HfTi2VO8 in P2 by MACE-MPA-0 (machine-learned potential) => conventional cell volume 131.9 Å³, number of formula units Z 1, volume per atom 10.99 Å³
MgV8O20 in No. 6 by r2SCAN+rVV10 => volume of the unit cell 353.8 Å³, number of atoms in the cell 29
ZnAl6As4Se4 in No. 119 by r2SCAN+rVV10 => unit cell volume 1404 Å³, number of formula units Z 4
rhombohedral Bi2Se3 in No. 166 by PET-OMATPES (a learned potential that was trained on r2SCAN), at its own relaxed structure and not DFT's => unit cell volume (hexagonal axes, 15 atoms) 454.9 Å³, volume per atom 30.33 Å³
α-B6O by optB88-vdW => conventional cell volume (hexagonal axes) 309.5 Å³, number of formula units Z 6
Na2SiO3 in No. 36 by r2SCAN+rVV10 => cell volume V 302.2 Å³, number of atoms in the cell 24
GeSn2O3 in No. 11 by GGA-PBE => volume of the unit cell 219.0 Å³, number of atoms in the cell 12, volume per atom 18.25 Å³
SiSe2 in No. 15 by GGA-PBEsol => unit-cell volume (Z = 16) 1221 Å³
CuGaGe in No. 216 by r2SCAN+rVV10 => unit cell volume (Z = 4) 193.1 Å³
LiPtAs in P213 by r²SCAN => unit cell volume 222.5 Å³, number of formula units Z 4
RbNa(BF4)2 in No. 147 by r²SCAN => unit-cell volume 178.6 Å³, number of formula units Z 1
MnAl4 in No. 229 by r²SCAN => volume of the conventional unit cell 178.8 Å³, number of formula units Z 2
AlIn3P4 in No. 215 by GGA-PBEsol => cell volume 192.1 Å³, number of atoms in the cell 8
CdBr2 in P3m1 by LDA => unit cell volume 232.1 Å³, number of atoms in the cell 9
LiCu3In2 in No. 194 by GGA-PBE => unit cell volume (Z = 2) 226.5 Å³
TiAgMoAl5 in No. 123 by GGA-PBEsol => volume of the conventional unit cell (Z = 1) 122.9 Å³
SnGeF8 in No. 12 by LDA => conventional cell volume 229.5 Å³, number of formula units Z 2
Ag3Sn in No. 194 by GGA-PBEsol => unit cell volume 145.5 Å³, number of atoms in the cell 8
CdCrF6 in No. 148 by r2SCAN+U => conventional cell volume (hexagonal axes) 319.7 Å³, number of formula units Z 3
Ti2As2TeSe in No. 44 by BEEF-vdW => conventional cell volume (12 atoms) 235.0 Å³
InNaO in P4/mmm by SevenNet-0 (machine-learned potential) => cell volume V (3 atoms) 52.15 Å³
Fe4Ni in No. 166 by MACE-MPA-0 (machine-learned potential) => unit cell volume (hexagonal axes) 176.8 Å³, number of atoms in the cell 15
HfTiO4 in I41/a by PBE+U => cell volume V (24 atoms) 262.5 Å³, volume per atom 10.94 Å³
Ti5CrN6 in No. 12 by r²SCAN (remark: not the ground state; doubtful) => cell volume (24 atoms) 225.5 Å³